Computed values

HSE06 with independent particles, at long wavelengths gives RbCuO2 (space group Cmcm) a zero-frequency IPA birefringence from the HSE06 band structure of 0.584 and a HSE06 independent-particle refractive index in the long-wavelength limit of 1.86.